Calculated properties

cubic Mo₃Rh (Pm-3n) by PBEsol -> cell volume (Z = 2) 119.7 Å³, volume per atom 14.96 Å³
Ir4Co4Si3Ge (Pm) by r2SCAN -> cell volume 149.2 Å³, number of formula units Z 1
orthorhombic MgSiO₃ perovskite by r2SCAN -> cell volume 162.4 Å³, number of atoms in the cell 20
cubic perovskite TlMnCl₃ (Pm-3m) by r2SCAN+U+rVV10 -> cell volume (5 atoms) 124.2 Å³
orthorhombic WPt₅Pd₂ (Fmmm) by EAM (force field) -> cell volume (Z = 4) 489.3 Å³
orthorhombic Ba₄ZnSi₃ (Pmm2) by r2SCAN -> cell volume 263.9 Å³, number of formula units Z 1, volume per atom 32.99 Å³
orthorhombic Zr₅Al₃C₂ (Pmmn) by r2SCAN -> cell volume 1382 Å³, number of formula units Z 8
TiNbSi4 (F222) by LDA -> cell volume 332.1 Å³, number of atoms in the cell 24
monoclinic Na₃TaSeS₃ (Cm) by r2SCAN -> cell volume (16 atoms) 464.6 Å³, volume per atom 29.04 Å³
tetragonal TbFe₂Ge₂ (I4/mmm) by r2SCAN -> cell volume (Z = 2) 167.3 Å³
orthorhombic Na₃SbSe₂S₂ (Fmm2) by r2SCAN -> cell volume (Z = 4) 802.6 Å³, volume per atom 25.08 Å³
monoclinic InGaAl₂S₄Se₂ (Cm) by HSE06+D3 -> cell volume (20 atoms) 447.7 Å³, volume per atom 22.39 Å³
hexagonal InBN₂ (P-6m2) by LDA -> cell volume (Z = 1) 55.99 Å³, volume per atom 14.00 Å³
trigonal Sc₃CSbN (P-3m1) by r2SCAN -> cell volume 189.2 Å³, number of atoms in the cell 12
tetragonal CdSe (P4₂/mnm) by Stillinger-Weber (force field) -> cell volume (8 atoms) 241.0 Å³, volume per atom 30.13 Å³
tetragonal LuFeNO (P4/mmm) by PET-OMat-S (machine-learned potential) -> cell volume (Z = 1) 48.94 Å³, volume per atom 12.23 Å³
monoclinic NpF₄ (C2/m) by r2SCAN -> cell volume 306.8 Å³, number of formula units Z 4, volume per atom 15.34 Å³
tetragonal AgCuHgSnSe₄ (I-4) by HSE06+D3 -> cell volume 405.0 Å³, number of formula units Z 2
rhombohedral Nb₂V₃Mo (R-3m) by r2SCAN -> cell volume (hexagonal axes) 280.7 Å³, number of formula units Z 3, volume per atom 15.59 Å³
triclinic Ga₅InP₅As (P1) by GFN1-xTB (tight binding) -> cell volume 286.5 Å³, number of formula units Z 1, volume per atom 23.87 Å³
hexagonal AuCN (P6mm) by PET-OMAD-S+D3(BJ) (machine-learned potential) (remark: doubtful: it relaxed to a cell whose proportions differ from the given one's by over 8%) -> cell volume (3 atoms) 44.25 Å³
ScMoO4 (Pbcn) by r2SCAN0 -> cell volume 271.7 Å³, number of formula units Z 4
tetragonal RuPt₂Zn (P4/mmm) by HSE12s -> cell volume 56.99 Å³, number of formula units Z 1
orthorhombic TaNb₃Mo₄ (Pmmm) by PET-OMat-S (machine-learned potential) -> cell volume 135.3 Å³, number of formula units Z 1